compound & space group & theory & result \\
\hline
Ti$_4$NiGaC$_2$ & P$\bar{6}$m2 & PBEsol & conventional cell volume 100.9 Å³; number of formula units Z 1; volume per atom 12.61 Å³ \\
Cu$_2$Zn$_2$SiS$_2$Cl$_2$ & I$\bar{4}$m2 & HSE06 & volume of the unit cell (Z = 4) 739.8 Å³ \\
BiSbTe & Pnma & r²SCAN+rVV10 & unit cell volume (Z = 4) 397.1 Å³; volume per atom 33.09 Å³ \\
AgCd$_2$InS$_4$ & I$\bar{4}$2m & HSE06 & unit cell volume (Z = 2) 402.6 Å³ \\
SnGe$_4$Pb & I$\bar{4}$m2 & PBEsol & volume of the conventional unit cell (Z = 2) 330.4 Å³ \\
CrC & Cmcm & PET-OMat-S (machine-learned potential) & conventional cell volume (8 atoms) 65.01 Å³ \\
LiAgF4 & P21/c & PBEsol & unit cell volume (Z = 4) 321.2 Å³ \\
LuScTa$_2$O$_8$ & P2 & PBEsol & volume of the conventional unit cell (12 atoms) 142.7 Å³ \\
LaSi$_2$ & P6/mmm & r2SCAN & cell volume (Z = 1) 65.19 Å³ \\
Mg$_2$Pd$_5$Bi & Pbam & r2SCAN & conventional cell volume (16 atoms) 264.0 Å³ \\
SrCaO$_2$ & P4/mmm & PBEsol & cell volume 61.14 Å³; number of formula units Z 1 \\
Cs$_2$RbTlI$_4$ & P2/m & r²SCAN+rVV10 & unit cell volume (8 atoms) 404.2 Å³; volume per atom 50.52 Å³ \\
Mn$_{2}$YLiS$_{4}$ & P2/m, No. 10 & r2SCAN & unit cell volume (Z = 1) 150.9 Å³ \\
FeNi$_2$Cu & R3m & PBEsol & unit cell volume (hexagonal axes) 129.2 Å³; number of atoms in the cell 12 \\
Bi4SbO4I & C2/m & PBEsol & volume of the unit cell 407.1 Å³; number of formula units Z 2 \\
AlCl3 (aluminum trichloride) & No. 12 & PBE+D3(BJ) & unit cell volume 357.8 Å³; number of formula units Z 4 \\
Tb2Fe12P7 & P-6 & PBE & volume of the conventional unit cell 253.5 Å³; number of atoms in the cell 21 \\
LaIr & Cmcm & r²SCAN+rVV10 & conventional cell volume 188.9 Å³; number of atoms in the cell 8; volume per atom 23.61 Å³ \\
Al$_2$PSb & R3m & r2SCAN & volume of the conventional unit cell (hexagonal axes) 594.6 Å³; number of formula units Z 6 \\
BeTe & P4$_2$/mnm & r2SCAN & conventional cell volume (Z = 4) 190.6 Å³; volume per atom 23.83 Å³ \\
Cs$_2$Zn$_3$F$_8$ & C2/m & r2SCAN & volume of the conventional unit cell 456.3 Å³; number of atoms in the cell 26 \\
AgYS$_2$ & R$\bar{3}$m & PBEsol & unit cell volume (hexagonal axes) 243.9 Å³; number of formula units Z 3; volume per atom 20.32 Å³ \\
Sr$_2$LaSi$_6$ & P6/mmm & r2SCAN & unit cell volume (9 atoms) 200.6 Å³ \\
Ni$_{10}$CuPd & P$\bar{6}$m2 & MACE-MPA-0 (machine-learned potential) & cell volume (Z = 1) 137.7 Å³ \\